Simulation summary

Crystal & Symmetry & Case & measured & Functional & Remark & Highest phonon wavenumber at q = 0 (without LO–TO splitting) [cm-1] \\
\hline
LiIrAl2 & Fm-3m & - & - & PET-OMAD-S (machine-learned potential) & without LO-TO splitting & 433 \\
ZnCS$_{3}$ & R-3c & - & - & PBEsol & without LO-TO splitting & 913 \\
zinc-blende aluminum phosphide & - & under biaxial strain of -1% in the (001) plane & unstrained AlP (sphalerite, F-43m): zone-centre TO phonon = 439 cm⁻¹ (298 K) & PBEsol & without LO-TO splitting & 442 \\
SrCAs$_{2}$ & R-3m & - & - & rev-vdW-DF2 & without LO-TO splitting & 1054 \\